DFT results

Compound; Functional; Remark; Result
cubic Fe4N(110)/η′-Cu6Sn5(001); r2SCAN+rVV10; -; "work of separation W_sep 3.04 J m⁻²; closest atomic contact across the interface 2.45 Å; contact potential difference (CPD) -0.639 eV"
monoclinic Pt3Si(11-1)/hexagonal LaGa2(0001); r2SCAN+rVV10; -; "work of separation W_sep 3.61 J m⁻²; closest atomic contact across the interface 2.69 Å; contact potential difference (CPD) 1.88 eV"
MgSiN2(100) (β-NaFeO2 structure) with a TiN(001) overlayer; r2SCAN+rVV10; this method failed its lab check; "work of separation W_sep 1.55 J m⁻²; adhesion work (no more than twice the surface energy of the metal) 1.55 J m⁻²; angle of contact 97 °"
Ta-terminated TaN(10−12) (tungsten carbide structure) with a RuAl(110) overlayer; r2SCAN+rVV10; this method failed its lab check; "work of separation W_sep 4.19 J m⁻²; adhesion work (no more than twice the surface energy of the metal) 4.19 J m⁻²; angle of contact 57 °"